Calculated properties

Crystal; Space group; Theory; Result
monoclinic In2ZnCu2Se4S; Cm, no. 8; r²SCAN; "cell volume 469.8 Å³; number of atoms in the cell 20"
ZrTiSe4; P2/m; PBE+D3(BJ); "cell volume 134.1 Å³; number of formula units Z 1; volume per atom 22.35 Å³"